Formula; Space group; Functional; Result
Ge2O3; R-3; r2SCAN+rVV10; "elastic constant (C11) 238 GPa; elastic constant (C12) 74.0 GPa; elastic constant (C13) 11.1 GPa; elastic constant (C33) 31.0 GPa; elastic constant (C44) 9.5 GPa; elastic constant (C14) 1.3 GPa"
Ti3C; Immm; DFT (r2SCAN); "elastic constant (C11) 304 GPa; elastic constant (C12) 89.0 GPa; elastic constant (C13) 41.8 GPa; elastic constant (C22) 344 GPa; elastic constant (C23) 82.5 GPa; elastic constant (C33) 256 GPa"